At the r²SCAN+U level, BaCaFe₄O₈ (P-31m) shows a root mean square atomic displacement (Ba, ∥ c, 298 K) of 0.087 Å, a Ba RMS displacement ⊥ c at 298 K of 0.115 Å, a root mean square atomic displacement (Ca, ∥ c, 298 K) of 0.072 Å, a Ca RMS displacement ⊥ c at 298 K of 0.084 Å, a root mean square atomic displacement (Fe, ∥ c, 298 K) of 0.081 Å and a Fe RMS displacement ⊥ c at 298 K of 0.074 Å. At the r²SCAN+U level, Mn$_2$FeP$_3$O$_{12}$ (C2/c, #15) shows an rms displacement of Mn along the a axis at 298 K of 0.065 Å, an rms displacement of Mn along the b axis at 298 K of 0.072 Å, a root mean square atomic displacement (Mn, ∥ c, 298 K) of 0.074 Å, an rms displacement of Fe along the a axis at 298 K of 0.066 Å, an rms displacement of Fe along the b axis at 298 K of 0.092 Å and a root mean square atomic displacement (Fe, ∥ c, 298 K) of 0.102 Å.